Formula; Space group; Theory; Remark; Result
AgIn co-doped with Au (2 of 10 Ag sites) and Bi (3 of 10 In sites); -; DFT (r2SCAN); it fails the test of stability; "volume change vs. the unreacted elements -1.61 %; heat of formation (ΔH_form) 0.00789 eV/atom; reaction energy for formation from competing phases 0.12 eV/atom"
Au2PdBa2; C2/m, no. 12; DFT (r2SCAN); -; "energy above hull (E_hull) 10 meV per atom; cohesion energy 3.75 eV/atom; N(E_F) 0.47 per eV per atom; unenhanced Sommerfeld coefficient γ 5.50 mJ/(mol K²); density ρ 8.59 g/cm³; heat of formation with spin-orbit effects included -0.737 eV/atom"